Computed values

compound, space group, system, theory, electron deformation potential [eV]
Cd3Te2S, Cmc21, "temperature: 900, bands: hse06, carriers: electrons, doping: 19", "strained cells' levels (r2SCAN, without spin-orbit coupling)", 5.0